HSE06 gives C on O's site in amorphous Hf2Si2O5N2 (mean over sites) (remark: this method failed its lab check in oxides; a learned potential made the glass) a (+2/+1) defect level above the top of the valence band of 1.90 eV, a (+2/+1) defect level below the bottom of the conduction band of 2.48 eV, a (+1/0) defect level above the top of the valence band of 2.09 eV, a (+1/0) defect level below the bottom of the conduction band of 2.30 eV, a (0/-1) defect level above the top of the valence band of 2.14 eV and a (0/-1) defect level below the bottom of the conduction band of 2.25 eV.

r2SCAN+D3(BJ)-ATM gives a neutral silver-on-strontium antisite (Ag_Sr) in AgSrBaSb [F4̄3m] (32-atom host supercell, chemical potentials taken from the elemental phases) a formation enthalpy of 2.52 eV.